Simulation summary

When Zr3S4Te2 (P3m1) is calculated with rVV10, the bulk modulus is 33 GPa.

When ZrRhPdCo (Pmmm) is calculated with PET-OMat-S (machine-learned potential), the bulk modulus is 164 GPa.

We ran r²SCAN on FeGaAl (I4mm) and found that its bulk modulus is 123 GPa.

We ran r²SCAN on Sc₅Sb₄S (I4/mmm) and found that its bulk modulus is 73 GPa.

We ran r²SCAN on RbOs2O6 (Fd-3m) and found that its bulk modulus is 137 GPa.

When LaPdGe₂ (Cmcm) is calculated with r²SCAN, the bulk modulus is 97 GPa.

When MgNi₂O₄ (I4₁/amd) is calculated with r2SCAN+U, the bulk modulus is 168 GPa.

When Sr₂Au₂In₃ (C2/m) is calculated with r²SCAN, the bulk modulus is 50 GPa.